{"formula": "ZnCo(PO4)(OH)", "sg": "P-1", "xc": "r2SCAN+U", "root-mean-square displacement of hydrogen atoms along a at 298 K [Å]": 0.129, "r.m.s. amplitude of vibration of hydrogen parallel to the b axis at 298 K [Å]": 0.193, "u_rms,∥c(H, 298 K) [Å]": 0.148, "root-mean-square displacement of phosphorus atoms along a at 298 K [Å]": 0.074, "r.m.s. amplitude of vibration of phosphorus parallel to the b axis at 298 K [Å]": 0.073, "u_rms,∥c(P, 298 K) [Å]": 0.086}
{"formula": "CuFe2Rh3S8", "sg": "R3m, rhombohedral", "xc": "r2SCAN meta-GGA", "u_rms,∥c(Cu, 298 K) [Å]": 0.094, "rms vibrational amplitude of copper in a direction perpendicular to c at 298 K [Å]": 0.092, "u_rms,∥c(Fe, 298 K) [Å]": 0.086, "rms vibrational amplitude of iron in a direction perpendicular to c at 298 K [Å]": 0.089, "u_rms,∥c(Rh, 298 K) [Å]": 0.070, "rms vibrational amplitude of rhodium in a direction perpendicular to c at 298 K [Å]": 0.065}
{"formula": "AgCuAl2Te4", "sg": "I-42m, tetragonal", "xc": "r2SCAN+rVV10", "u_rms,∥c(Te, 298 K) [Å]": 0.108, "rms vibrational amplitude of tellurium in a direction perpendicular to c at 298 K [Å]": 0.113}
{"formula": "Cu2(OH)3Cl (dicopper chloride trihydroxide)", "sg": "P21/m, monoclinic", "xc": "r2SCAN+rVV10", "root-mean-square displacement of hydrogen atoms along a at 298 K [Å]": 0.129, "r.m.s. amplitude of vibration of hydrogen parallel to the b axis at 298 K [Å]": 0.176, "u_rms,∥c(H, 298 K) [Å]": 0.186, "root-mean-square displacement of chlorine atoms along a at 298 K [Å]": 0.107, "r.m.s. amplitude of vibration of chlorine parallel to the b axis at 298 K [Å]": 0.129, "u_rms,∥c(Cl, 298 K) [Å]": 0.152}
{"formula": "BaSb2B2O7", "sg": "R32, rhombohedral", "xc": "r2SCAN meta-GGA", "u_rms,∥c(Ba, 298 K) [Å]": 0.103, "rms vibrational amplitude of barium in a direction perpendicular to c at 298 K [Å]": 0.110, "u_rms,∥c(Sb, 298 K) [Å]": 0.084, "rms vibrational amplitude of antimony in a direction perpendicular to c at 298 K [Å]": 0.084, "u_rms,∥c(B, 298 K) [Å]": 0.093, "rms vibrational amplitude of boron in a direction perpendicular to c at 298 K [Å]": 0.080}
{"formula": "MgGaO(BO3)", "sg": "Pnma, orthorhombic", "xc": "r2SCAN meta-GGA", "root-mean-square displacement of magnesium atoms along a at 298 K [Å]": 0.067, "r.m.s. amplitude of vibration of magnesium parallel to the b axis at 298 K [Å]": 0.071, "u_rms,∥c(Mg, 298 K) [Å]": 0.076, "root-mean-square displacement of gallium atoms along a at 298 K [Å]": 0.063, "r.m.s. amplitude of vibration of gallium parallel to the b axis at 298 K [Å]": 0.062, "u_rms,∥c(Ga, 298 K) [Å]": 0.065}
{"formula": "Rb6Si2O7", "sg": "P21/c, monoclinic", "xc": "r2SCAN meta-GGA", "root-mean-square displacement of rubidium atoms along a at 298 K [Å]": 0.127, "r.m.s. amplitude of vibration of rubidium parallel to the b axis at 298 K [Å]": 0.124, "u_rms,∥c(Rb, 298 K) [Å]": 0.133, "root-mean-square displacement of silicon atoms along a at 298 K [Å]": 0.096, "r.m.s. amplitude of vibration of silicon parallel to the b axis at 298 K [Å]": 0.086, "u_rms,∥c(Si, 298 K) [Å]": 0.094}
{"formula": "Rb2NaVOF5", "sg": "I4mm, tetragonal", "xc": "r2SCAN+U", "u_rms,∥c(O, 298 K) [Å]": 0.087, "rms vibrational amplitude of oxygen in a direction perpendicular to c at 298 K [Å]": 0.123, "u_rms,∥c(F, 298 K) [Å]": 0.125, "rms vibrational amplitude of fluorine in a direction perpendicular to c at 298 K [Å]": 0.119}